Compound & Symmetry & System & Method & Remark & Result \\
\hline
SrLiN & Pnma, No. 62 & temperature: 300 & Boltzmann equation in PET-MAD, on a structure that the potential relaxed and DFT didn't & - & MLIP-BTE ⟨κ_lat⟩ at 300 K 5.85 W/(m·K); κph at 300 K along the most thermally conductive direction, from the BTE using a machine learning potential (MLP) 8.73 W/(m·K); lattice thermal conductivity along the least conductive direction at 300 K (BTE, machine-learned potential) 4.35 W/(m·K); ratio of maximum to minimum directional lattice thermal conductivity at 300 K from the Boltzmann transport equation with a machine learning interatomic potential 2.01; κL,avg (300 K, isotopically pure, BTE, MLIP) 5.91 W/(m·K); average phonon linewidth-to-frequency ratio at 300 K from the Boltzmann transport equation with a machine-learned interatomic potential 2.90 % \\
V2Ba2Te2O11 & P21/m, No. 11 & - & r²SCAN & - & net magnetic moment μ 0.00 μB per atom \\
C14 Os2Zr & - & - & r²SCAN & - & R(450 nm) 58 %; R(550 nm) 62 %; R(633 nm) 65 %; R(650 nm) 65 % \\
BaMg7Al5 & Imm2 & - & r²SCAN & - & formation enthalpy -0.09 eV per atom \\
Hf3V4O16 & P-1 & no spin & r2SCAN+U & - & V/N 11.1 Å3/atom \\
Co6NbV & P-6m2, No. 187 & - & HSE06 & - & calculated bandgap energy 0.00 eV \\
NiIrW2 & Pmm2, No. 25 & +3% strain applied along the [100] axis & HSE06 & - & calculated bandgap energy 0.00 eV \\
NiFeTi4 & F-43m, No. 216 & - & r²SCAN & - & 3d-projected electron count per Ti site in the occupied bands 2.9; DOS-weighted average of E − EF over occupied Ti 3d states -1.62 eV; 3d-projected electron count per Fe site in the occupied bands 6.8; DOS-weighted average of E − EF over occupied Fe 3d states -2.39 eV; 3d-projected electron count per Ni site in the occupied bands 8.8; DOS-weighted average of E − EF over occupied Ni 3d states -2.75 eV \\
ZnNaSO4F & C2/c, No. 15 & - & r²SCAN & - & lowest optical phonon frequency at Γ (imaginary shown as negative) 22.47 cm^-1 \\
PdNi3Ti2HfAs4 & Pm, No. 6 & - & r²SCAN & - & 5d-projected electron count per Hf site in the occupied bands 3.2; DOS-weighted average of E − EF over occupied Hf 5d states -3.33 eV; 3d-projected electron count per Ti site in the occupied bands 3.0; DOS-weighted average of E − EF over occupied Ti 3d states -2.30 eV; 3d-projected electron count per Ni site in the occupied bands 8.9; DOS-weighted average of E − EF over occupied Ni 3d states -2.26 eV \\
ScSi/GaN(000-1) interface & - & - & r2SCAN with HSE06 band edges & this method failed its lab check & Ec − EF at the interface 0.72 eV; EF − Ev at the interface 2.43 eV \\
CoY2Se & Cmcm, No. 63 & - & r²SCAN & - & plasma energy ħω_p 2.12 eV; Fermi velocity vF (rms) 3.17 ×10⁵ m/s; resistivity–mean free path product (ρλ) 39.0 ×10⁻¹⁶ Ω m²; ħω_p,min 1.02 eV; largest intraband plasma frequency 2.87 eV; product of bulk resistivity and mean free path (ρ0λ) along the optimal axis 23.2 ×10⁻¹⁶ Ω m² \\
Cs3In3P4O16 & C2/c, No. 15 & - & r²SCAN & - & 5p-projected electron count per Cs site in the occupied bands 5.9; DOS-weighted average of E − E_VBM over occupied Cs 5p states -6.18 eV; 5s-projected electron count per In site in the occupied bands 0.5; DOS-weighted average of E − E_VBM over occupied In 5s states -6.14 eV; 5p-projected electron count per In site in the occupied bands 0.8; DOS-weighted average of E − E_VBM over occupied In 5p states -4.62 eV \\
CaPdRuSi2 & I-4m2 & - & HSE06 & - & K0 129 GPa \\
CaBaP & P4/nmm, No. 129 & - & PBEsol & - & near-Fermi-level density of states (DOS, window half-width ≈ 0.2 eV) 1.101 states/eV per atom \\
VPdAu & I4mm & - & r²SCAN & - & real part of the dielectric function at 633 nm 0.08; ε2 at 633 nm 19 \\
AlB2(10-11) on a c-BN(110) substrate & - & - & r2SCAN+rVV10 & - & smallest cross-interface atomic separation 1.55 Å; interfacial dipole energy -0.63 eV \\
γ-tristrontium tungstate & - & - & r²SCAN & - & electron effective mass for density of states calculations 2.5 m₀; effective density of states for electrons at T = 300 K 9.8e+19 cm^-3; energy separation to the next conduction band 0.03 eV; hole effective mass mh* 43 m₀; hole DOS mass mdh 15 m₀; effective density of states in the valence band at 300 K 1.4e+21 cm^-3 \\
D019 Co3W & - & - & r²SCAN & - & formation enthalpy 0.09 eV per atom \\
GaRu2P & P4/mmm, No. 123 & - & r²SCAN & - & K0 244 GPa \\
CH5NTeZn & Pbca, No. 61 & - & r2SCAN+rVV10 & - & formation enthalpy -0.32 eV per atom \\
TlYb3N & Pm-3m, No. 221 & - & r²SCAN & - & 5d-projected local density of states at the Fermi level per eV per ytterbium atom 0.39; 4f-projected local density of states at the Fermi level per eV per ytterbium atom 3.32; 6s-projected local density of states at the Fermi level per eV per thallium atom 0.010; 6p-projected local density of states at the Fermi level per eV per thallium atom 0.54; 2p-projected local density of states at the Fermi level per eV per nitrogen atom 0.16 \\
C11H11N5O4 & P-1, No. 2 & - & r2SCAN+rVV10 & - & ΔE_hull 255 meV atom⁻¹; E_coh 4.95 eV per atom; D_calc 1.61 g/cm3 \\
AcCuSbH & P3m1 & - & r²SCAN & - & electron effective mass for density of states calculations 0.24 m₀; effective density of states for electrons at T = 300 K 3e+18 cm^-3; energy separation to the next conduction band 2.12 eV; hole effective mass mh* 0.21 m₀; hole DOS mass mdh 0.40 m₀; effective density of states in the valence band at 300 K 6.4e+18 cm^-3 \\
ZnNa2SiTe4 & I-4, No. 82 & - & LDA & - & directionally averaged hole effective mass (harmonic mean) 0.367 m₀ \\
HgRaBr4 & I41/amd, No. 141 & - & r2SCAN+rVV10 & - & V/N 42.2 Å3/atom \\
Pd2Te3 & R-3m, No. 166 & - & r2SCAN+rVV10 & - & average Pd Bader charge -0.14 e; average Te Bader charge 0.10 e \\
Mg2Pt3O8 & C2/m & interstitial H, in equilibrium with the phases into which the crystal would decompose & r2SCAN with HSE06 band edges & - & formation energy with the Fermi level at midgap 1.09 eV \\
Mn2Al5 & P63/mmc & double counting: fixed, bands: r2scan, kelvin: 600 & r2SCAN+DMFT at 600 K with a fixed double counting, paramagnetic & - & paramagnetic DMFT band gap 0.0 eV; largest long-time local moment (z component, paramagnetic DMFT) 1.38 Bohr magnetons; maximum DMFT instantaneous local moment √⟨m_z²⟩ 2.25 Bohr magnetons \\
GaSr2GeP & P21/m, No. 11 & - & perturbation theory (r2SCAN) & - & optical dielectric constant (AMSET input) 13.3 \\
Sr2CdZn4Sn3 & P-4m2 & - & r²SCAN & - & L* 80; CIELAB a* -1; b* 1; C*ab 1 \\
ThCs2BrCl5 & I4mm, No. 107 & - & r2SCAN+rVV10 & - & V/N 34.2 Å3/atom \\